Calculated properties

Compound, Symmetry, Theory, Remark, Result
Cu2MoO4, Fddd, DFT (r2SCAN), no self-trapped carrier was found, self-trapping energy for holes 0.00 eV
α-cuprous aluminum chloride, -, r²SCAN+rVV10, -, self-trapping energy for holes 0.19 eV; hole polaron level depth (ε_pol − E_VBM) 0.51 eV
tetragonal ScInS3 (scandium indium sulfide), "I41/amd, no. 141", r²SCAN+rVV10, -, self-trapping energy for holes 0.31 eV; hole polaron level depth (ε_pol − E_VBM) 1.10 eV
HfSi2O6, C2/c, DFT (r2SCAN), -, self-trapping energy for holes 0.83 eV; hole polaron level depth (ε_pol − E_VBM) 2.36 eV; depth of the small hole polaron state localised on oxygen 2.36 eV